Simulation summary

r²SCAN, against HSE06's band edges gives the point defect P_{S} in RbCuGaAlS4 [C2/c] a defect's acceptor level, above the valence-band top of 1.03 eV, a defect's deepest level, from the nearer band edge of 1.03 eV and a defect's classical barrier to capture of 1.66 eV. a hydrogen-like model (on r²SCAN+rVV10's band mass) predicts that Mg on Ga's site in InGa7Sb8 [F-43m] (remark: a hydrogen-like estimate) has a defect's acceptor level, above the valence-band top of 0.02 eV and a defect's deepest level, from the nearer band edge of 0.02 eV. r²SCAN+rVV10, against HSE06's band edges predicts that the point defect C_{i} in Ag2GeTe2Se [Cmc2_1] has a defect's acceptor level, above the valence-band top of 0.37 eV and a defect's deepest level, from the nearer band edge of 0.22 eV.